Calculated properties

rock-salt SnAs in Fm-3m by r²SCAN+rVV10 → net magnetic moment μ 0.00 μB per atom
CaHfN2 in P4/nmm, #129 by HSE06 → net magnetic moment μ 0.00 μB per atom
RbPN2 in Cmce, #64 by r²SCAN → net magnetic moment μ 0.00 μB per atom
CsInH4 in I-42m by r²SCAN → net magnetic moment μ 0.00 μB per atom
KPbIF2 in I4mm, #107 by HSE06+D3 → net magnetic moment μ 0.00 μB per atom
NaMgF3 in R3c, #161 by PBE0 → net magnetic moment μ 0.00 μB per atom
WP2H in R-3m by r²SCAN+rVV10 → net magnetic moment μ 0.00 μB per atom
CoCl2 in P2_1/c, #14 by PBE → net magnetic moment μ 0.00 μB per atom
Cs4Ca4Br7Cl5 in Pm by PBE → net magnetic moment μ 0.00 μB per atom
Sr7Tl6Br2 in Cmmm by r²SCAN+rVV10 → net magnetic moment μ 0.00 μB per atom
anhydrite-type NaClO4 by r²SCAN+rVV10 → net magnetic moment μ 0.00 μB per atom
KSn2I4Br in I4/mcm, #140 by r²SCAN+rVV10 → net magnetic moment μ 0.00 μB per atom
RaGa2H in P3m1, #156 by r²SCAN+rVV10 → net magnetic moment μ 0.00 μB per atom
SbF5 in P2_1, #4 by r²SCAN+U → net magnetic moment μ 0.00 μB per atom
TiNi4Zn in Amm2, #38 by PBE → net magnetic moment μ 0.00 μB per atom
Ta4WB4 in Immm by PBE → net magnetic moment μ 0.00 μB per atom